DFT results

Within DFT (r2SCAN), RbTl2CO3F (space group P2_1/m, No. 11) (remark: doubtful: the cell and its end members may not have kept one structure) is found to have a mixing energy relative to Tl3CO3F and Rb3CO3F in the P63/m structure of -14.10 meV per atom.